{"compound": "Sr2GaSiP", "space_group": "P21/m, No. 11", "system": "Ho substitutional on Sr (Ho(Sr)), Wyckoff 2e, x = 0.23, y = 0.25, z = 0.96", "method": "r²SCAN+rVV10 with HSE06 band edges", "remark": "further charges may be stable; 4f levels left out", "transition level above valence band (+1/0) [eV]": 0.43, "transition level below conduction band (+1/0) [eV]": 0.01}
{"compound": "Cu2WO4", "space_group": "P-1, No. 2", "system": "O interstitial (O(i))", "method": "r²SCAN with HSE06 band edges", "remark": "further charges may be stable", "transition level above valence band (-1/-2) [eV]": 1.50, "transition level below conduction band (-1/-2) [eV]": 0.84}
{"compound": "AgBi3O2(PO4)2", "space_group": "P1, No. 1", "system": "interstitial H (H(i))", "method": "HSE06", "transition level above valence band (+1/-1) [eV]": 2.86, "transition level below conduction band (+1/-1) [eV]": 0.86}
{"compound": "K2ZrGe2O7", "space_group": "C2/c", "system": "Dy on K's site", "method": "r²SCAN with HSE06 band edges", "remark": "further charges may be stable; 4f levels left out", "transition level above valence band (+2/0) [eV]": 3.85, "transition level below conduction band (+2/0) [eV]": 2.09}
{"compound": "BN", "space_group": "F-43m, No. 216", "system": "O-vacancy pair (O(N)–V(N))", "method": "HSE06", "remark": "O_N–v_N can rearrange into a lower defect", "transition level above valence band (+2/0) [eV]": 3.04, "transition level below conduction band (+2/0) [eV]": 2.76}
{"compound": "NaAu(IO3)4", "space_group": "P1, No. 1", "system": "Na monovacancy (V(Na))", "method": "r²SCAN with HSE06 band edges", "transition level above valence band (0/-1) [eV]": 1.07, "transition level below conduction band (0/-1) [eV]": 2.52}
{"compound": "Cu4Zr7S16", "space_group": "R3m, No. 160", "system": "Cu interstitial (Cu(i))", "method": "DD-RSH-CAM", "transition level above valence band (+1/0) [eV]": 1.32, "transition level below conduction band (+1/0) [eV]": 0.00}
{"compound": "RbCdCl3", "space_group": "Pnma, No. 62", "system": "Li substitutional on Cd (Li(Cd))", "method": "HSE06", "transition level above valence band (+1/0) [eV]": 0.94, "transition level below conduction band (+1/0) [eV]": 4.18, "transition level above valence band (0/-1) [eV]": 1.04, "transition level below conduction band (0/-1) [eV]": 4.08}
{"compound": "Ba4Nb2O9", "space_group": "P63/m, No. 176", "system": "O interstitial (O(i))", "method": "DD-RSH-CAM", "remark": "further charges may be stable", "transition level above valence band (0/-2) [eV]": 3.57, "transition level below conduction band (0/-2) [eV]": 3.16}
{"compound": "Li3SbO4", "space_group": "P2/c, No. 13", "system": "F substitutional on O (F(O)), Wyckoff position 4g (0.26, 0.14, 0.02)", "method": "r²SCAN with HSE06 band edges", "transition level above valence band (+1/-1) [eV]": 3.96, "transition level below conduction band (+1/-1) [eV]": 1.19}
{"compound": "2H-WSe2", "space_group": "P63/mmc, No. 194", "system": "O-P pair (O(Se)–P(Se))", "method": "r²SCAN", "remark": "at or just beyond a band edge in HSE06", "transition level above valence band (+1/0) [eV]": -0.13}
{"compound": "SrSnSi3O9", "space_group": "P-6c2, No. 188", "system": "Sn-on-Si antisite defect (Sn(Si))", "method": "r²SCAN with HSE06 band edges", "transition level above valence band (0/-1) [eV]": 4.98, "transition level below conduction band (0/-1) [eV]": 0.75, "transition level above valence band (-1/-2) [eV]": 5.00, "transition level below conduction band (-1/-2) [eV]": 0.73}
{"compound": "Mg2VN3", "space_group": "Cmc21", "system": "interstitial V", "method": "r²SCAN with HSE06 band edges", "remark": "further charges may be stable", "transition level above valence band (+4/+3) [eV]": 0.63, "transition level below conduction band (+4/+3) [eV]": 2.43, "transition level above valence band (+3/+2) [eV]": 1.31, "transition level below conduction band (+3/+2) [eV]": 1.74, "transition level above valence band (+2/+1) [eV]": 1.74, "transition level below conduction band (+2/+1) [eV]": 1.31}
{"compound": "Pb2ZrTiO6", "space_group": "R3m, No. 160", "system": "Ru substitutional on Ti (Ru(Ti))", "method": "HSE06", "transition level above valence band (-1/-2) [eV]": 2.73, "transition level below conduction band (-1/-2) [eV]": 1.17}
{"compound": "Li8Nb2O9", "space_group": "P-1", "system": "O vacancy, site 2i at 0.42 0.36 0.06", "method": "HSE06", "remark": "further charges may be stable", "transition level above valence band (+2/+1) [eV]": 3.82, "transition level below conduction band (+2/+1) [eV]": 1.12, "transition level above valence band (+1/0) [eV]": 4.25, "transition level below conduction band (+1/0) [eV]": 0.69}
{"compound": "Li7NbO6", "space_group": "R3, No. 146", "system": "Mg substitutional on Li (Mg(Li)), Wyck. 3a, frac. coords. 0 0 0", "method": "r²SCAN with HSE06 band edges", "remark": "further charges may be stable; The perfect crystal gains by a distortion that a defect or a carrier set off in another calculation, so it is probably unstable at 0 K, and these numbers are for the undistorted form", "transition level above valence band (+1/0) [eV]": 4.04, "transition level below conduction band (+1/0) [eV]": 1.33}
{"compound": "LaMg2NbN4", "space_group": "Pmn21, No. 31", "system": "interstitial H (H(i))", "method": "r²SCAN with HSE06 band edges", "transition level above valence band (+1/-1) [eV]": 2.39, "transition level below conduction band (+1/-1) [eV]": 1.11}
{"compound": "Sb2S3", "space_group": "P-1, No. 2", "system": "S-on-Sb antisite defect (S(Sb)), Wyckoff position 2i (0.06, 0.14, 0.15)", "method": "HSE06", "transition level above valence band (+1/-1) [eV]": 1.17, "transition level below conduction band (+1/-1) [eV]": 1.27}
{"compound": "B1 KH", "system": "H monovacancy (V(H))", "method": "DD-RSH-CAM", "transition level above valence band (+1/0) [eV]": 4.06, "transition level below conduction band (+1/0) [eV]": 2.41, "transition level above valence band (0/-1) [eV]": 5.61, "transition level below conduction band (0/-1) [eV]": 0.86}
{"compound": "ferroelectric orthorhombic HfO2", "system": "Al-Y pair (Al(Hf)–Y(Hf))", "method": "PBE0", "transition level above valence band (0/-2) [eV]": 1.86}
{"compound": "Ba4PtTi2O10", "space_group": "Cmce", "system": "Ba vacancy, site 8f at 0 0.23 0.1", "method": "HSE06", "remark": "further charges may be stable", "transition level above valence band (-1/-2) [eV]": 0.73, "transition level below conduction band (-1/-2) [eV]": 2.98}
{"compound": "tetragonal NaBH4", "space_group": "P42/nmc, No. 137", "system": "Na monovacancy (V(Na))", "method": "HSE06", "transition level above valence band (+1/-1) [eV]": 2.79, "transition level below conduction band (+1/-1) [eV]": 4.83}
{"compound": "SrSeO4", "space_group": "P21/c", "system": "Li on Sr's site", "method": "DD-RSH-CAM", "remark": "further charges may be stable", "transition level above valence band (+1/-1) [eV]": 2.58, "transition level below conduction band (+1/-1) [eV]": 6.07}
{"compound": "Sr3SbBO3", "space_group": "P63/mmc", "system": "Te on Sb's site", "method": "HSE06", "transition level above valence band (+1/0) [eV]": 2.74, "transition level below conduction band (+1/0) [eV]": 0.19}